compound, space group, method, result
ordered Mg₂.₅Zn₀.₅Ga₂, #123, r2SCAN, partial DOS of Zn 3d states at E_F per eV and Zn atom 0.005; partial DOS of Ga 4s states at E_F per eV and Ga atom 0.098; partial DOS of Ga 4p states at E_F per eV and Ga atom 0.42
PdSnY₂, #38, r2SCAN, partial DOS of Y 4d states at E_F per eV and Y atom 0.52; partial DOS of Pd 4d states at E_F per eV and Pd atom 0.096; partial DOS of Sn 5s states at E_F per eV and Sn atom 0.005; partial DOS of Sn 5p states at E_F per eV and Sn atom 0.41
InMgPdSc, #216, r2SCAN, partial DOS of Sc 3d states at E_F per eV and Sc atom 0.76; partial DOS of Pd 4d states at E_F per eV and Pd atom 0.098; partial DOS of In 5s states at E_F per eV and In atom 0.009; partial DOS of In 5p states at E_F per eV and In atom 0.15
Pt₄Ru₅, #139, r2SCAN, partial DOS of Ru 4d states at E_F per eV and Ru atom 1.05; partial DOS of Pt 5d states at E_F per eV and Pt atom 0.46
Ga₂MnPd₃, #123, r2SCAN, partial DOS of Mn 3d states at E_F per eV and Mn atom 0.21; partial DOS of Pd 4d states at E_F per eV and Pd atom 0.25; partial DOS of Ga 4s states at E_F per eV and Ga atom 0.094; partial DOS of Ga 4p states at E_F per eV and Ga atom 0.28
C₅Nb₅Sc, #12, r2SCAN, partial DOS of Sc 3d states at E_F per eV and Sc atom 0.14; partial DOS of Nb 4d states at E_F per eV and Nb atom 0.54; partial DOS of C 2p states at E_F per eV and C atom 0.14
IrTe₆Ti₂, #12, r2SCAN+rVV10, partial DOS of Ti 3d states at E_F per eV and Ti atom 0.43; partial DOS of Ir 5d states at E_F per eV and Ir atom 0.17; partial DOS of Te 5s states at E_F per eV and Te atom 0.004; partial DOS of Te 5p states at E_F per eV and Te atom 0.20
Hf₂InZr₃, #26, r2SCAN, partial DOS of Hf 5d states at E_F per eV and Hf atom 0.96; partial DOS of Zr 4d states at E_F per eV and Zr atom 0.95; partial DOS of In 5s states at E_F per eV and In atom 0.024; partial DOS of In 5p states at E_F per eV and In atom 0.25
hexagonal Si₂V, -, r2SCAN, partial DOS of V 3d states at E_F per eV and V atom 1.29; partial DOS of Si 3p states at E_F per eV and Si atom 0.091
CoCuIn₄Sc₂, #38, r2SCAN, partial DOS of Sc 3d states at E_F per eV and Sc atom 0.69; partial DOS of Co 3d states at E_F per eV and Co atom 1.00; partial DOS of Cu 3d states at E_F per eV and Cu atom 0.064; partial DOS of In 5s states at E_F per eV and In atom 0.024; partial DOS of In 5p states at E_F per eV and In atom 0.22
Zr3TiZn8, R3m, r2SCAN, partial DOS of Zr 4d states at E_F per eV and Zr atom 0.80; partial DOS of Ti 3d states at E_F per eV and Ti atom 0.88; partial DOS of Zn 3d states at E_F per eV and Zn atom 0.013
AuOTi₂, #63, r2SCAN, partial DOS of Ti 3d states at E_F per eV and Ti atom 1.05; partial DOS of Au 5d states at E_F per eV and Au atom 0.12; partial DOS of O 2p states at E_F per eV and O atom 0.078
Ca3Pd4Al4, I-43m, r2SCAN, partial DOS of Ca 3d states at E_F per eV and Ca atom 0.30; partial DOS of Pd 4d states at E_F per eV and Pd atom 0.19; partial DOS of Al 3p states at E_F per eV and Al atom 0.73
RhSbTe₄, #10, r2SCAN+rVV10, partial DOS of Rh 4d states at E_F per eV and Rh atom 0.41; partial DOS of Sb 5s states at E_F per eV and Sb atom 0.15; partial DOS of Sb 5p states at E_F per eV and Sb atom 0.14; partial DOS of Te 5s states at E_F per eV and Te atom 0.023; partial DOS of Te 5p states at E_F per eV and Te atom 0.41
Bi₂PPd₃, #63, r2SCAN, partial DOS of Pd 4d states at E_F per eV and Pd atom 0.35; partial DOS of Bi 6s states at E_F per eV and Bi atom 0.046; partial DOS of Bi 6p states at E_F per eV and Bi atom 0.60; partial DOS of P 3p states at E_F per eV and P atom 0.59
AgGeTe₄, #11, r2SCAN+rVV10, partial DOS of Ag 4d states at E_F per eV and Ag atom 0.27; partial DOS of Ge 4s states at E_F per eV and Ge atom 0.051; partial DOS of Ge 4p states at E_F per eV and Ge atom 0.090; partial DOS of Te 5s states at E_F per eV and Te atom 0.016; partial DOS of Te 5p states at E_F per eV and Te atom 0.53
V2Co2Pt, P4/mbm, r2SCAN, partial DOS of V 3d states at E_F per eV and V atom 0.51; partial DOS of Co 3d states at E_F per eV and Co atom 0.32; partial DOS of Pt 5d states at E_F per eV and Pt atom 0.10
FeMnTi₄, #123, r2SCAN, partial DOS of Ti 3d states at E_F per eV and Ti atom 0.44; partial DOS of Mn 3d states at E_F per eV and Mn atom 0.21; partial DOS of Fe 3d states at E_F per eV and Fe atom 0.27
Pd₃Si₃Zr, #63, r2SCAN, partial DOS of Zr 4d states at E_F per eV and Zr atom 0.54; partial DOS of Pd 4d states at E_F per eV and Pd atom 0.15; partial DOS of Si 3p states at E_F per eV and Si atom 0.20
Ag₃Ge₅Sr₆, #8, r2SCAN, partial DOS of Sr 4d states at E_F per eV and Sr atom 0.37; partial DOS of Ag 4d states at E_F per eV and Ag atom 0.056; partial DOS of Ge 4s states at E_F per eV and Ge atom 0.016; partial DOS of Ge 4p states at E_F per eV and Ge atom 0.43
Ta₁₅W, #221, r2SCAN, partial DOS of Ta 5d states at E_F per eV and Ta atom 1.03; partial DOS of W 5d states at E_F per eV and W atom 0.73
Ni2NbSn, P63/mmc, r2SCAN, partial DOS of Ni 3d states at E_F per eV and Ni atom 0.68; partial DOS of Nb 4d states at E_F per eV and Nb atom 1.01; partial DOS of Sn 5s states at E_F per eV and Sn atom 0.017; partial DOS of Sn 5p states at E_F per eV and Sn atom 0.28
Al₅CuFe₄, #123, r2SCAN, partial DOS of Fe 3d states at E_F per eV and Fe atom 0.65; partial DOS of Cu 3d states at E_F per eV and Cu atom 0.062; partial DOS of Al 3p states at E_F per eV and Al atom 0.13
AlNi₁₆Sr₂, #160, r2SCAN, partial DOS of Sr 4d states at E_F per eV and Sr atom 0.19; partial DOS of Ni 3d states at E_F per eV and Ni atom 1.03; partial DOS of Al 3p states at E_F per eV and Al atom 0.18
AlFe₂, #62, r2SCAN, partial DOS of Fe 3d states at E_F per eV and Fe atom 0.55; partial DOS of Al 3p states at E_F per eV and Al atom 0.23
AlGa₂Ru₃, #65, r2SCAN, partial DOS of Ru 4d states at E_F per eV and Ru atom 1.49; partial DOS of Ga 4s states at E_F per eV and Ga atom 0.008; partial DOS of Ga 4p states at E_F per eV and Ga atom 0.13; partial DOS of Al 3p states at E_F per eV and Al atom 0.14
Ga₅In₄, #139, r2SCAN, partial DOS of In 5s states at E_F per eV and In atom 0.12; partial DOS of In 5p states at E_F per eV and In atom 0.21; partial DOS of Ga 4s states at E_F per eV and Ga atom 0.092; partial DOS of Ga 4p states at E_F per eV and Ga atom 0.26
AgHfPd, #107, r2SCAN, partial DOS of Hf 5d states at E_F per eV and Hf atom 0.57; partial DOS of Pd 4d states at E_F per eV and Pd atom 0.11; partial DOS of Ag 4d states at E_F per eV and Ag atom 0.027
AgPt₂Sn, #123, r2SCAN, partial DOS of Pt 5d states at E_F per eV and Pt atom 0.25; partial DOS of Ag 4d states at E_F per eV and Ag atom 0.092; partial DOS of Sn 5s states at E_F per eV and Sn atom 0.051; partial DOS of Sn 5p states at E_F per eV and Sn atom 0.43
InNb₆Sn, #200, r2SCAN, partial DOS of Nb 4d states at E_F per eV and Nb atom 1.66; partial DOS of In 5s states at E_F per eV and In atom 0.035; partial DOS of In 5p states at E_F per eV and In atom 0.52; partial DOS of Sn 5s states at E_F per eV and Sn atom 0.039; partial DOS of Sn 5p states at E_F per eV and Sn atom 0.38
Al₂Ba₃Ge₄, #12, r2SCAN, partial DOS of Ba 5d states at E_F per eV and Ba atom 0.33; partial DOS of Al 3p states at E_F per eV and Al atom 0.12; partial DOS of Ge 4s states at E_F per eV and Ge atom 0.013; partial DOS of Ge 4p states at E_F per eV and Ge atom 0.78
Ba3InSn2O9, P-3m1, r2SCAN, partial DOS of Ba 5d states at E_F per eV and Ba atom 0.031; partial DOS of In 5s states at E_F per eV and In atom 0.00; partial DOS of In 5p states at E_F per eV and In atom 0.011; partial DOS of Sn 5s states at E_F per eV and Sn atom 0.00; partial DOS of Sn 5p states at E_F per eV and Sn atom 0.005; partial DOS of O 2p states at E_F per eV and O atom 0.70